Simulation summary

Ni3 Si4 Zr2 (#164); MACE-MPA-0 (machine-learned potential); unit cell volume (9 atoms) 138.9 Å³; volume per atom 15.44 Å³
SnSi2O6 (C222); rigid-ion Morse (force field); unit cell volume (Z = 2) 302.6 Å³
Ba1 Ce1 F6 (#67); r2SCAN+U; unit cell volume (Z = 4) 534.7 Å³
Ta3Mo (Fm-3m); PET-MAD-S 1.6 (machine-learned potential); unit cell volume (Z = 4) 278.4 Å³
Ce1 Ga1 Rb1 Se4 (#11); r2SCAN+rVV10; unit cell volume (14 atoms) 402.8 Å³; volume per atom 28.77 Å³
B2 C1 Ni2 Tm1 (#139); r2SCAN+D3; unit cell volume (Z = 2) 124.4 Å³
F1 La1 Te1 (#12); PET-MAD-S 1.6 (machine-learned potential); unit cell volume (12 atoms) 343.4 Å³; volume per atom 28.61 Å³
Bi2 Ge3 Se6 (#160); r2SCAN+D4; unit cell volume (hexagonal axes, 33 atoms) 855.0 Å³; volume per atom 25.91 Å³
Mg1 Ru2 Sn1 (#123); DFT (r2SCAN); unit cell volume 62.36 Å³; number of formula units Z 1
Ba1 O6 Sr1 Zr2 (#38); SevenNet-l3i5 (machine-learned potential); unit cell volume 302.5 Å³; number of atoms in the cell 20
Hf3 Ir4 Sb4 Zr1 (#111); DFT (LDA); unit cell volume 249.3 Å³; number of formula units Z 1
Ba1 Si2 Zn2 (#139); DFT-PBEsol; unit cell volume 197.2 Å³; number of formula units Z 2
N3 Ti1 Zr2 (#164); PET-OMat-S (machine-learned potential); unit cell volume (Z = 1) 67.85 Å³
simple cubic As; DFT-PBEsol; unit cell volume (1 atom) 19.54 Å³; volume per atom 19.54 Å³
GaAl5 (P-3m1); PET-OMat-S (machine-learned potential); unit cell volume (Z = 1) 100.6 Å³; volume per atom 16.77 Å³
Pb3 Se4 Zn1 (#156); PET-OMAD-S (machine-learned potential); unit cell volume (8 atoms) 260.3 Å³
Pb2GeO4 (P42/mbc); r2SCAN+rVV10; unit cell volume (Z = 4) 430.1 Å³
C3 U4 Zr1 (#166); DFT-PBE; unit cell volume (hexagonal axes, 24 atoms) 366.2 Å³
Ge2 La1 Mg1 Pt1 (#119); hybrid DFT (HSE06); unit cell volume 199.3 Å³; number of formula units Z 2; volume per atom 19.93 Å³
Bi2 Co1 Fe1 O6 (#99); hybrid DFT (HSE06); unit cell volume (10 atoms) 132.4 Å³
F2 O1 P2 Sr2 Ti2 (#139); DFT (r2SCAN); unit cell volume (Z = 2) 306.3 Å³; volume per atom 17.02 Å³
O4 Pb2 Sn1 (#139); DFT (r2SCAN); unit cell volume 212.8 Å³; number of atoms in the cell 14
N1 Sb1 Si1 Sn1 (#156); DFT (LDA); unit cell volume 96.32 Å³; number of atoms in the cell 4
B1 N1 (#187); GFN1-xTB (tight binding); unit cell volume (Z = 2) 37.04 Å³; volume per atom 9.261 Å³
Cd1 Mg3 O4 (#221); DFT-PBE; unit cell volume 88.74 Å³; number of formula units Z 1
N2 Nb1 Ta1 (#44); PET-MAD-S 1.6 (machine-learned potential); unit cell volume 86.52 Å³; number of formula units Z 2; volume per atom 10.81 Å³
Al2 Mg2 S2 Se3 (#164); DFT (r2SCAN); unit cell volume 202.7 Å³; number of formula units Z 1; volume per atom 22.52 Å³
B2 Ca1 O8 Si2 (#2); DFT (r2SCAN); unit cell volume 216.8 Å³; number of formula units Z 2
rock-salt PbTe; DFT-PBEsol; unit cell volume 267.4 Å³; number of formula units Z 4
Hf3 O8 Yb2 (#2); hybrid DFT (HSE06); unit cell volume 350.5 Å³; number of formula units Z 2
Mg6Y6PdPtAg2Al2 (P-6); DFT (r2SCAN); unit cell volume (Z = 1) 412.3 Å³; volume per atom 22.91 Å³
Ni7 Pt1 (#187); hybrid DFT (HSE06) (remark: doubtful: the cell isn't fully relaxed); unit cell volume 96.85 Å³; number of formula units Z 1